DFT results

| compound | symmetry | theory | quadrupole coupling size (Sb) [MHz] | highest NQR line (Sb) [MHz] |
|---|---|---|---|---|
| tetragonal TlFr₄SbCl₁₂ | P4/mmm | r²SCAN+rVV10 | 11.0 | 3.29 |